Calculated properties

MoPt2-type CrNi2 (Immm) (double counting: fixed, bands: r2scan, kelvin: 600) was studied in r2SCAN+DMFT at 600 K with a fixed double counting, paramagnetic, with an assumed rate for phonons (remark: with mostly assumed scattering), where its dc resistivity ρ at T = 600 K (DMFT) equals 38 μΩ cm.

Within r2SCAN+DMFT at 600 K, paramagnetic, with an assumed rate for phonons, CoNiO2 (P21/m) (double counting: following, bands: r2scan, kelvin: 600) (remark: with mostly assumed scattering) is found to have a dc resistivity ρ at T = 600 K (DMFT) of 162 μΩ cm.